Calculated properties

Formula & Symmetry & Method & Result \\
\hline
Hf$_{3}$TiN$_{4}$ & R-3m, rhombohedral & r2SCAN & cell volume (hexagonal axes) 265.0 Å³; number of formula units Z 3 \\
ScTi$_{5}$W$_{2}$Zn$_{4}$ & I4/mmm, tetragonal & r2SCAN & cell volume (Z = 2) 388.8 Å³ \\
Ca$_{4}$Pt$_{4}$Si$_{3}$Ge & R3, rhombohedral & SevenNet-l3i5 (machine-learned potential) & cell volume (hexagonal axes) 793.0 Å³; number of formula units Z 3 \\
BaFePtP$_{2}$ & F222, orthorhombic & MACE-MPA-0 (machine-learned potential) & cell volume (Z = 4) 397.0 Å³ \\
rhombohedral aluminium fluoride & - & r2SCAN & cell volume (hexagonal axes) 256.7 Å³; number of atoms in the cell 24 \\
NiTiCl$_{6}$ & R3, rhombohedral & rev-vdW-DF2 & cell volume (hexagonal axes) 529.5 Å³; number of atoms in the cell 24; volume per atom 22.06 Å³ \\
In$_{7}$GaSe$_{20}$ & Cm, monoclinic & r2SCAN+rVV10 & cell volume 1533 Å³; number of formula units Z 2 \\
ScCuZn4 & Pmma & r2SCAN & cell volume (12 atoms) 183.1 Å³; volume per atom 15.26 Å³ \\